According to r2SCAN meta-GGA, AuNiSb₂ in P-3m1 has a reflectivity (450 nm) of 60 %, a reflectivity (550 nm) of 65 %, a reflectivity (633 nm) of 67 % and a reflectivity (650 nm) of 68 %. According to r2SCAN meta-GGA, ScRh4ZnGa2 in P4/mmm has a reflectivity (450 nm) of 44 %, a reflectivity (550 nm) of 51 %, a reflectivity (633 nm) of 48 % and a reflectivity (650 nm) of 48 %.